Calculated properties

| crystal | symmetry | system | theory | result | experimental value |
|---|---|---|---|---|---|
| WSeS | P3̄m1, no. 164 | S vacancy defect | hybrid DFT (HSE06) | acceptor ionization energy (0/-) 1.25 eV; (0/-) charge transition level below the CBM 0.14 eV | - |
| In₂VAsSe₆ | P1, no. 1 | - | r²SCAN+rVV10 | atomic volume 27 Å³/atom | - |
| ZrTiPbS₂ | Cmcm, no. 63 | - | HSE12s | calculated band gap Eg 0.0 eV | - |
| MgIn₂Te₄ | I4̄, no. 82 | - | r²SCAN+rVV10 | energy above hull (E_hull) 0.0 meV/atom; cohesive energy per atom 3.05 eV atom⁻¹; ρ 5.15 g/cm3; formation enthalpy with spin-orbit coupling -0.601 eV atom⁻¹ | MgIn2Te4 (β-Cu2HgI4 type, I-42m): density = 5.39 g/cm³ |
| ZrCoP | P2₁/m, no. 11 | - | DFT (r2SCAN) | CIELAB lightness L* 77; CIE a* 2; CIE b* 2; colour coordinate C* (CIELAB) 3 | - |
| Rb₄As₂S₅ | Cm, no. 8 | - | r²SCAN+rVV10 | energy above hull (E_hull) 34 meV/atom; cohesive energy per atom 3.24 eV atom⁻¹; ρ 3.01 g/cm3 | - |
| YFeIrO6 | P-31c | - | r²SCAN+U | shear elastic modulus 74.9 GPa; Young's modulus 196 GPa; Poisson coefficient 0.31; ρ 6.92 g/cm3; bulk modulus −V(∂P/∂V) 164 GPa; elastic anisotropy (universal index) 0.84 | - |
| Ba₃SrGe₂S₈ | Pm, no. 6 | on the lattice of Ba3SrGe2Se8 | B3LYP | calculated smallest valence-to-conduction band gap at the same k-point 3.790 eV | - |
| CaLa₂Te₄ | I4̄2d, no. 122 | - | r²SCAN+rVV10 | first moment of the normalized calcium partial phonon density of states 133 cm^-1; first moment of the normalized lanthanum partial phonon density of states 97 cm^-1; first moment of the normalized tellurium partial phonon density of states 96 cm^-1 | - |
| ZrO2 | Pca21 | - | DFT (r2SCAN) | hole effective mass in the Fröhlich model 2.4 m₀; me* (Fröhlich model) 3.6 m₀ | - |
| Pt₅Cu₂Al₇ | Cmmm, no. 65 | -0.8% biaxial strain in the (001) plane | PET-OMat-S (machine-learned potential) | E_strain 0.517 meV/atom; average in-plane normal stress (+ tensile, − compressive) -0.730 GPa | - |
| Cd₂(HF₂)(PF₆)F₂ | P1̄, no. 2 | - | DFT (r2SCAN) | conduction-band effective mass at 4° from the a axis 0.47 m₀; conduction-band effective mass 26° off the ac-plane normal 0.55 m₀; electron effective mass along an axis tilted 9 degrees from [011̄] 0.65 m₀ | - |